When cubic Pt4Sn12Bi [Im-3, No. 204] is calculated with r²SCAN, the CIE 1976 lightness is 84, the a* is 1, the b* is -1 and the C* value in CIELAB color space is 1.
When tetragonal BaZnAlGe2 [I-4m2, No. 119] is calculated with r²SCAN, the formation energy from the elements is -0.42 eV/atom.